DFT results

At the r2SCAN with HSE06 band edges level, a F dopant on an O site in rhombohedral ordered Mg$_{0.5}$Cd$_{0.5}$O in R$\bar{3}$m, rhombohedral (at the defect's most favorable μ limit) shows an energy of defect formation with the Fermi level at the gap centre of -0.56 eV. According to LDA, a Cl dopant on a S site (site 6 of 7) in monoclinic CdAg$_4$Ge$_2$S$_7$ in Cc, monoclinic (1-in-14 replacement) (remark: doubtful: the moment doesn't fit the electron count, so bands are partly filled on this k-mesh) has a total magnetization of the cell of 0.889 Bohr magnetons and a largest local magnetic moment (spin contribution) of 0.189 Bohr magnetons. At the r2SCAN+SOC level, electrons in SrGaNbO5 in C2/c shows a Seebeck coefficient at 900 K and a carrier concentration of 1e+18 cm⁻³ of -760 μV/K, a Seebeck coefficient at 900 K and a carrier concentration of 1e+19 cm⁻³ of -562 μV/K, a Seebeck coefficient at 900 K and a carrier concentration of 1e+20 cm⁻³ of -368 μV/K and a Seebeck coefficient at 900 K and a carrier concentration of 1e+21 cm⁻³ of -193 μV/K. According to r2SCAN, hexagonal AlBeLa$_3$S$_7$ in P6$_3$, hexagonal has a distance to the convex hull of 66 meV per atom, a cohesive energy E$_c$ of 5.32 eV per atom and a mass density of 4.17 g cm⁻³. At the r2SCAN level, tetragonal PtMn$_3$ in I4/mmm, tetragonal shows a 11 component of the elastic stiffness tensor in Voigt notation of 180 GPa, a 12 component of the elastic stiffness tensor in Voigt notation of 88.5 GPa, a 13 component of the elastic stiffness tensor in Voigt notation of 99.9 GPa, a 33 component of the elastic stiffness tensor in Voigt notation of 178 GPa, a 44 component of the elastic stiffness tensor in Voigt notation of 104 GPa and a 66 component of the elastic stiffness tensor in Voigt notation of 101 GPa. According to r2SCAN, monoclinic Na$_2$GeIr$_2$S$_6$ in C2/m, monoclinic has an energy separation between the two highest valence bands of 0.00 eV. At the r2SCAN level, LaCuSe2 in P21/c shows an average ħω_LO of 22 meV. At the r2SCAN+rVV10 level, orthorhombic Na$_3$PO$_4$ in Pmn2$_1$, orthorhombic shows a largest longitudinal-mode acousto-optic figure of merit of 0.33 10⁻¹⁵ s³/kg, a max. Brillouin FOM (n⁷p²/ρv) of 17.0 10⁻⁹ m² s/kg, an orientation-averaged dn/dp of 2.61 10⁻³ per GPa and a highest photoelastic stress coefficient of 1.96 per TPa.